Computed values

- monoclinic YTaS4 (C2/c): r2SCAN+rVV10 distance between the nearest tantalum and sulfur atoms 2.26 Å, distance between the nearest yttrium and sulfur atoms 2.64 Å
- α′-NaV2O5: r2SCAN+U distance between the nearest vanadium and oxygen atoms 1.61 Å, distance between the nearest sodium and oxygen atoms 2.44 Å
- LaFe4Cm3O12 (Pm): r2SCAN+U distance between the nearest iron and oxygen atoms 2.00 Å, shortest Cm–O bond length 2.33 Å, distance between the nearest lanthanum and oxygen atoms 2.39 Å
- HfMoNi6 (P-6m2): r²SCAN Ni–Ni nearest-neighbor distance 2.41 Å, distance between the nearest hafnium and nickel atoms 2.55 Å, distance between the nearest molybdenum and nickel atoms 2.56 Å
- Cu2Mo3Se4 (P-1): r²SCAN distance between the nearest copper and selenium atoms 2.35 Å, distance between the nearest molybdenum and selenium atoms 2.56 Å
- tetragonal Eu3S2F4 (I4/mmm): r²SCAN distance between the nearest europium and fluorine atoms 2.39 Å, distance between the nearest europium and sulfur atoms 2.88 Å
- orthorhombic La2NiO3F2 (Cccm): r2SCAN+U distance between the nearest nickel and oxygen atoms 2.05 Å, distance between the nearest nickel and fluorine atoms 2.17 Å, distance between the nearest lanthanum and oxygen atoms 2.36 Å
- orthorhombic Sc5Ni2 (Ibam): r²SCAN distance between the nearest scandium and nickel atoms 2.46 Å